Sr4As2O (I4/mmm), S on the As site (SAs)
functional: r²SCAN+rVV10 with HSE06 band edges
transition level below conduction band (+1/0): 0.01 eV

Zr3B4 (Immm), in the unit cell of Nb3B4
functional: hybrid DFT (HSE06)
lowest optical phonon at the zone centre (negative if imaginary): 218.0 cm⁻¹

full-Heusler TiFe2Ge (Fm-3m)
functional: MACE-MPA-0 (machine-learned potential)
lowest optical phonon at the zone centre (negative if imaginary): 239.3 cm⁻¹

anticotunnite lithium oxide
functional: DFT (r2SCAN)
mean Bader basin volume (Li): 2.9 Å³
mean Bader basin volume (O): 17.0 Å³

Hf4ZnC2S (P-6m2)
functional: DFT (r2SCAN)
absorption of a small sphere in water (400 to 700 nm): 18 μm²/μm³
absorption of a small sphere in water (700 to 1350 nm): 6.0 μm²/μm³

Nb2CrFe3 (R-3m)
functional: DFT (r2SCAN)
bulk modulus: 167 GPa

magnesium ferrite (MgFe2O4) (Cmcm), 300 K
functional: r²SCAN+U
frequency below which heat is carried in 100 nm grains (50%): 112 cm-1
frequency below which heat is carried in 100 nm grains (90%): 325 cm-1

KCd4P3 (R-3m)
functional: DFT (r2SCAN)
remark: has imaginary modes
most imaginary phonon frequency: -22 cm-1
highest phonon frequency: 304 cm-1
highest longitudinal phonon frequency at gamma: 295 cm-1

BaNb3O7N (Cm)
functional: DFT (r2SCAN)
elastic constant (C46): -2.0 GPa

Ni7Ge4 (Imm2), (103) surface, NM calculation
functional: DFT (r2SCAN)
surface energy: 1.45 J/m2

K2SrPbO4 (P2/m)
functional: hybrid DFT (HSE06)
computed band gap: 2.41 eV

Zn8Se7S (F-43m)
functional: hybrid DFT (HSE06)
electronic permittivity: 5.94
refractive index: 2.44
birefringence: 0.000
reflectance below the gap: 0.175
electronic polarisability: 53.1 Å³ per formula unit

P-6m2 TaN(11-20) with a Pbam Ru5Si3(010) overlayer, lattice match 3
functional: r²SCAN+rVV10
work of separation: 4.52 J/m²
shortest distance across: 1.99 Å
contact potential: 0.113 eV

M'-type lutetium tantalate, Lu monovacancy (VLu)
functional: hybrid DFT (HSE06)
transition level above valence band (-1/-3): 1.55 eV
transition level below conduction band (-1/-3): 4.20 eV

BaSr3Au2 (C2/m)
functional: DFT (r2SCAN)
nearest neighbours (Au–Au): 2.98 Å
nearest neighbours (Sr–Au): 3.17 Å
nearest neighbours (Ba–Au): 3.44 Å

Mg3CdS4 (Pmn21), (010) surface
functional: DFT (r2SCAN)
surface energy: 0.55 J/m2